Computed values

r²SCAN predicts that Ta2B (I4/mcm) has a percent change of axes for 1 percent of volume (a) of 0.33 and a percent change of axes for 1 percent of volume (c) of 0.35.
r²SCAN gives SrCu2O2 (I41/amd) a percent change of axes for 1 percent of volume (a) of 0.50 and a percent change of axes for 1 percent of volume (c) of 0.00.